DFT results

[WC] Al3 As1 Ga1 N2 Sb1 in Pmm2 (remark: doubtful: it includes the strain energy of another functional's geometry): E_mix (ref. Al₄N₂AsSb and Ga₄N₂AsSb, both Pmm2) = -87.61 meV/atom